Computed values

Q: What does r2SCAN+U give for NiO(OH) (Cm)?
A: The total magnetization is 1.0 μB per formula unit.

Task: estimate the DFT (r2SCAN) result for Mn3Fe2Ge2Si (Cm).
Answer: total magnetization 0.00 μB per formula unit

Q: What does hybrid DFT (HSE06) give for sinhalite (MgAlBO4)?
A: The total magnetization is 0.00 μB per formula unit.

Q: What does r2SCAN+U+rVV10 give for copper dioxide (P21/c)?
A: The total magnetization is 0.00 μB per formula unit.

Q: What does r2SCANh give for NaPbMgInSe4 (Imma)?
A: The total magnetization is 0.00 μB per formula unit.

Q: What does DFT (r2SCAN) give for La2Rh2Pb (P4/mbm)?
A: The total magnetization is 0.00 μB per formula unit.

Task: estimate the DFT (r2SCAN) result for SrHgAl (Imm2).
Answer: total magnetization 0.00 μB per formula unit

Task: estimate the r2SCAN+U result for SrNiF6 (R-3).
Answer: total magnetization 0.00 μB per formula unit